DFT results

According to r2SCAN+U, Co4 Fe1 La2 O15 Sr3 [P1] (remark: metallic, and in good metals electrons carry most of the heat) has a Debye temperature θ_D of 537 K and a minimum lattice contribution to the thermal conductivity of 1.5 W m-1 K-1.